Calculated properties

Q: What does PBEsol give for In2BAl3N6 (Cm)?
A: The cell volume (Z = 2) is 267.8 Å³.

Task: estimate the r2SCAN result for CeNiCu (Pnma).
Answer: unit cell volume 204.7 Å³, number of formula units Z 4 and volume per atom 17.06 Å³

Q: What does r2SCAN give for hexagonal AlB<sub>4</sub> (P6/mmm, #191)?
A: The unit cell volume is 39.30 Å³, the number of atoms in the cell is 5 and the volume per atom is 7.860 Å³.

Q: What does PBE give for tetragonal Sn<sub>2</sub>AuCu<sub>2</sub>In (I4mm, #107)?
A: The unit cell volume (12 atoms) is 243.5 Å³.

Task: estimate the LDA result for hexagonal TaGe (P6<sub>3</sub>/mmc, #194).
Answer: unit cell volume (4 atoms) 83.90 Å³ and volume per atom 20.98 Å³

Task: estimate the r2SCAN result for tetragonal ordered Hf<sub>0.75</sub>Zr<sub>0.25</sub>O<sub>2</sub> (P-42m, #111).
Answer: volume of the conventional unit cell (12 atoms) 132.2 Å³

Q: What does MACE-MPA-0 (machine-learned potential) give for orthorhombic AlCa<sub>3</sub>NSb<sub>2</sub> (Immm, #71)?
A: The volume of the conventional unit cell (Z = 2) is 326.0 Å³.

Q: What does MACE-MPA-0 (machine-learned potential) give for cubic TlPdZrLi (P-43m, #215)?
A: The unit-cell volume (16 atoms) is 287.3 Å³ and the volume per atom is 17.96 Å³.

Q: What does PBEsol give for tetragonal BiMgBaH (P4/nmm, #129)?
A: The conventional cell volume (Z = 2) is 202.1 Å³ and the volume per atom is 25.26 Å³.

Q: What does r2SCAN+rVV10 give for monoclinic HgTlIBr<sub>2</sub> (P2<sub>1</sub>/m, #11)?
A: The conventional cell volume is 353.7 Å³, the number of atoms in the cell is 10 and the volume per atom is 35.37 Å³.

Task: estimate the PBE+D3 result for hexagonal Ga<sub>2</sub>Ca (P6/mmm, #191).
Answer: cell volume 66.65 Å³, number of formula units Z 1 and volume per atom 22.22 Å³

Task: estimate the r2SCAN result for tetragonal Ru<sub>2</sub>Eu<sub>3</sub>H<sub>10</sub> (P-4m2, #115).
Answer: conventional cell volume 195.6 Å³ and number of formula units Z 1

Task: estimate the HSE06+D3(BJ) result for monoclinic C<sub>2</sub>As<sub>2</sub>F<sub>12</sub>N<sub>2</sub>Te<sub>4</sub> (P2<sub>1</sub>/c, #14).
Answer: volume of the unit cell 812.0 Å³ and number of formula units Z 2

Q: What does PBEsol give for trigonal CdMgSrH<sub>6</sub> (P312, #149)?
A: The cell volume (9 atoms) is 118.9 Å³.

Task: estimate the r2SCAN result for cubic BiBaO<sub>3</sub> (Pm-3m, #221).
Answer: volume of the unit cell (5 atoms) 83.72 Å³

Task: estimate the PBEsol result for cubic PbRuTaLi (F-43m, #216).
Answer: unit cell volume 255.6 Å³ and number of formula units Z 4

Task: estimate the r2SCAN result for Be2TcN3 (P63/mmc).
Answer: volume of the conventional unit cell 97.80 Å³ and number of formula units Z 2

Q: What does r2SCAN give for Li2BeSi5N8 (P1)?
A: The volume of the conventional unit cell (Z = 1) is 146.4 Å³ and the volume per atom is 9.150 Å³.

Q: What does r2SCAN give for GdRe4Si2 (P42/mnm)?
A: The unit cell volume (14 atoms) is 224.7 Å³ and the volume per atom is 16.05 Å³.

Task: estimate the r2SCAN+SOC result for monoclinic HgPdTl<sub>2</sub>Br<sub>6</sub> (C2/m, #12).
Answer: unit cell volume 664.7 Å³ and number of atoms in the cell 20

Q: What does MACE-MPA-0 (machine-learned potential) give for monoclinic Ti<sub>2</sub>HfSiO<sub>8</sub> (Pm, #6)?
A: The conventional cell volume is 125.7 Å³ and the number of atoms in the cell is 12.

Q: What does optB88-vdW give for monoclinic Sn<sub>5</sub>C<sub>3</sub> (Cm, #8)?
A: The unit cell volume is 346.3 Å³ and the number of formula units Z is 2.

Task: estimate the r2SCAN result for cubic HgPbCs<sub>2</sub>F<sub>6</sub> (Fm-3m, #225).
Answer: unit cell volume 833.6 Å³, number of formula units Z 4 and volume per atom 20.84 Å³

Q: What does PBEsol give for α-Mg<sub>3</sub>Sb<sub>2</sub>?
A: The unit cell volume (Z = 1) is 128.1 Å³ and the volume per atom is 25.62 Å³.